compound, symmetry, method, direct-transition absorption onset at α = 1 × 10⁴ cm⁻¹ [eV], computed excess of the optical onset over the energy gap [eV], direct-transition absorption onset at α = 10 × 10⁴ cm⁻¹ [eV], direct absorption coefficient at 589 nm [per μm], theoretical maximum power conversion efficiency of a 0.5 μm thick solar cell from direct absorption [%]
Ba3CdNb2O9, P-3m1, r²SCAN shifted to the HSE06 gap, 4.72, 0.23, 4.91, 0.00, 0.0
B2O6W, C2/m, r²SCAN+rVV10 shifted to the HSE06 gap, 4.07, 1.10, 4.46, 0.00, 0.2